DFT results

cubic PdLiIn2 (Fm-3m) by SCAN -> cell volume 274.6 Å³, number of formula units Z 4, volume per atom 17.16 Å³
monoclinic TaNbAsP (Cm) by PBEsol -> unit cell volume 260.8 Å³, number of formula units Z 4, volume per atom 16.30 Å³
Ba3Sr3O2Se4 (C2) by r2SCAN -> conventional cell volume 686.5 Å³, number of atoms in the cell 24, volume per atom 28.60 Å³
rhombohedral ScIn2AlO6 (R3) by SevenNet-l3i5 (machine-learned potential) -> cell volume (hexagonal axes) 350.3 Å³, number of atoms in the cell 30, volume per atom 11.68 Å³
tetragonal In5NAs4 (I4/mmm) by LDA -> unit cell volume 411.5 Å³, number of formula units Z 2, volume per atom 20.58 Å³
cubic Sr3CaS4 (Pm-3m) by PBEsol -> cell volume V 205.0 Å³, number of formula units Z 1
tetragonal LaPdIrGe2 (I-4m2) by PBEsol -> cell volume V (10 atoms) 185.6 Å³
tetragonal TaNi3 by PET-OMAD-S (machine-learned potential) -> cell volume V 95.18 Å³, number of formula units Z 2
Hg3ZnTe4 (I-42m) by Stillinger-Weber (force field) -> unit cell volume (16 atoms) 516.8 Å³
Y3ScO6 (R-3) by PBEsol -> cell volume V (hexagonal axes) 831.7 Å³, number of atoms in the cell 60
hexagonal CaGa2P2 (P63/mmc) by revPBE -> volume of the unit cell (Z = 2) 221.7 Å³
monoclinic TaNbWSi6 (P2) by r2SCAN+SOC -> volume of the conventional unit cell 126.7 Å³, number of formula units Z 1
orthorhombic SrCuSi2 (Cmcm) by MACE-MPA-0 (machine-learned potential) -> volume of the unit cell 310.0 Å³, number of atoms in the cell 16
monoclinic Pb3Sn2S5 (C2/m) by r2SCAN -> unit-cell volume 517.0 Å³, number of atoms in the cell 20
HoNiIr (Imma) by r2SCAN -> unit cell volume 193.6 Å³, number of formula units Z 4, volume per atom 16.13 Å³
rhombohedral RbScC2O6 (R-3) by mBEEF -> cell volume V (hexagonal axes) 419.9 Å³, number of formula units Z 3